Simulation summary

monoclinic MnCa₃SrO₅ [No. 8]; r²SCAN+U; density 4.10 g/cm³; energy above competing phases 46 meV/atom
orthorhombic ZnIr₂Sr₂ [No. 71]; r2SCAN; density 9.13 g/cm³; cohesive energy 4.22 eV/atom; states at Fermi level 0.45 per eV per atom